First-principles data

Q: What does r²SCAN give for Y2NiGe3 in P6/mmm?
A: The unit-cell volume (Z = 2) is 235.0 Å³.